epsilon-VO(PO4) (Cc), holes / r2SCAN with spin–orbit coupling / S (300 K, doping 1e+18 cm⁻³): 721 μV K⁻¹ / S (300 K, doping 1e+19 cm⁻³): 523 μV K⁻¹ / S (300 K, doping 1e+20 cm⁻³): 327 μV K⁻¹ / S (300 K, doping 1e+21 cm⁻³): 145 μV K⁻¹
orthorhombic IrCsTeO<sub>6</sub> (Imma) / r²SCAN / electron effective mass: 1.00 mₑ
K2Ni2US4 (C2/m) / r²SCAN / E<sub>form</sub>: -1.26 eV/atom
triclinic C<sub>20</sub>H<sub>11</sub>F<sub>2</sub>NO<sub>2</sub> (P-1) / r2SCAN+rVV10 / volume: 9.8 Å³ per atom
MoAl4 (Cm), (010) surface, ending in Mo over Al / r²SCAN / work function φ: 4.35 eV
TiNb2O3 (P4/mmm) / r²SCAN / shear modulus: 149 GPa / Young's modulus: 372 GPa
rutile-type IrO<sub>2</sub>(100) on top of orthorhombic CdP<sub>2</sub>(100) / r2SCAN+rVV10 (remark: this method failed a lab check: work of separation) / work of separation: 1.35 J m-2
P-3m1 TiSe2(0001) on R3m Sb2TeSe2(0001) / r2SCAN+rVV10 / minimum atom–atom distance between film and substrate: 3.58 Å
SrTl2MoWO8 (R3m) / HSE06 / volume: 18.2 Å³ per atom
monoclinic Cu<sub>2</sub>AsS<sub>3</sub> (Cc) / r²SCAN / normalized first moment of the occupied S 3p projected density of states about E<sub>F</sub>: -3.75 eV
fcc Cu(111) on top of hexagonal AuSn(0001) / r2SCAN+rVV10 / minimum atom–atom distance between film and substrate: 2.54 Å / ΔΦ (Cu relative to AuSn): 0.224 eV
tetragonal Cu<sub>2</sub>PdTi<sub>2</sub> (P4/nmm) / PBEsol / bulk modulus: 161 GPa
tetragonal Ru<sub>2</sub>BaSb<sub>2</sub> (I4/mmm) / r²SCAN / E<sub>form</sub>: -0.53 eV/atom
trigonal Al<sub>2</sub>NP (P3m1) / r²SCAN (remark: without LO-TO splitting) / ω<sub>max</sub>(Γ): 750 1/cm
cubic InP(110)/cubic GaSb(110) interface / r2SCAN+rVV10 (remark: this method missed its lab check) / conduction band offset (InP relative to GaSb): -0.25 eV
Sr3Fe2GaO9 (P-3m1) / r2SCAN+U / volume magnetization μ<sub>0M</sub>: 0.49 T / P(E<sub>F</sub>): 18 %